DFT results

Calculations on R-3m RbErO2(0001) on R3m ZrCl2(0001) with r²SCAN+rVV10 yield a work of separation of 0.24 J/m², a shortest distance across of 3.55 Å and an interface dipole of -1.94 eV.
Calculations on positive charge carriers (holes) in lithium diarsenate (space group P-1, #2) with HSE06 + spin-orbit coupling (remark: The holes are so heavy that they may hop rather than move in bands, which the calculation assumes) yield a highest power factor over relaxation time (300 K) of 6.9 ×10¹⁰ W/(m K² s), a highest power factor over relaxation time (600 K) of 7.7 ×10¹⁰ W/(m K² s) and a highest power factor over relaxation time (900 K) of 7.3 ×10¹⁰ W/(m K² s).
Calculations on yttrium ultraphosphate (space group P1, #1) with DFT-r2SCAN yield an electron mass (at 8° from [1−11]) of 0.55 m_e and an electron mass (across that direction) of 0.57 m_e.
Calculations on Ca1 Co2 Mg1 Si2 (space group P-3m1, #164) (at p = 6 GPa) with DFT-r2SCAN yield a calculated band gap of 0.00 eV.